- monoclinic Al24SnGe4TcO48 in C2, #5: r²SCAN unit cell volume 1572 Å³, number of formula units Z 2
- KTlO2 in P63/mmc: LDA unit cell volume 121.2 Å³, number of atoms in the cell 8
- trigonal HfTiVS6 in P312, #149: vdW-DF-C09 unit cell volume (9 atoms) 168.0 Å³
- monoclinic Cd2Hg2Mg3ZnSe8 in Cm, #8: PBE unit cell volume 897.2 Å³, number of formula units Z 2
- hexagonal BHS in P6_3mc, #186: HSE06+D3 unit cell volume (Z = 2) 72.66 Å³
- tetragonal LiAl12 in I4/mmm, #139: r²SCAN unit cell volume (Z = 2) 449.8 Å³, volume per atom 17.30 Å³
- tetragonal Cs2CuAuI6 in I4/mmm, #139: r²SCAN unit cell volume 827.4 Å³, number of atoms in the cell 20
- orthorhombic Cs2AgAuS2 in Pmma, #51: PBEsol unit cell volume 336.7 Å³, number of formula units Z 2
- tetragonal Al2SiSe in I-42d, #122: PBEsol unit cell volume 372.7 Å³, number of formula units Z 4
- MoS4 in P2/m: r²SCAN+rVV10 unit cell volume 217.9 Å³, number of atoms in the cell 10
- CsCl-type ruthenium monosilicide in Pm-3m, #221: BLYP unit cell volume (2 atoms) 26.95 Å³
- tetragonal Zr3InCN3 in P4/mmm, #123: PBEsol unit cell volume (Z = 1) 98.38 Å³
- cubic PuPt4Ag in F-43m, #216: r²SCAN unit cell volume 432.5 Å³, number of formula units Z 4, volume per atom 18.02 Å³
- monoclinic KLiCdS2 in C2/m, #12: PBEsol unit cell volume (Z = 4) 482.9 Å³, volume per atom 24.15 Å³
- monoclinic MgTeO4 in P2_1/c, #14: r²SCAN+rVV10 unit cell volume 132.6 Å³, number of formula units Z 2, volume per atom 11.05 Å³
- orthorhombic Ca3CdO4 in Cmmm, #65: PET-OMAD-S (machine-learned potential) unit cell volume (Z = 2) 213.5 Å³
- monoclinic Lu3S4 in C2/m, #12: r²SCAN unit cell volume 313.6 Å³, number of atoms in the cell 14
- antifluorite diiridium phosphide: r²SCAN unit cell volume (Z = 4) 170.8 Å³
- InAlTeS2 in Cm: rVV10 unit cell volume 540.7 Å³, number of atoms in the cell 20, volume per atom 27.04 Å³
- monoclinic Cd2Ge2PBi2As in C2, #5: PET-OMat-S (machine-learned potential) unit cell volume 480.5 Å³, number of formula units Z 2
- ThCr2Si2-type SrCo2Si2 in I4/mmm, #139: PBE unit cell volume 166.4 Å³, number of formula units Z 2
- hexagonal TaRuGe in P-6m2, #187: LDA unit cell volume (Z = 1) 44.23 Å³, volume per atom 14.74 Å³
- trigonal Hf2ZrSe4Te2 in P3m1, #156: rVV10 unit cell volume (Z = 1) 249.3 Å³
- trigonal MgGeTeO6 in P312, #149: r²SCAN-L unit cell volume 97.58 Å³, number of atoms in the cell 9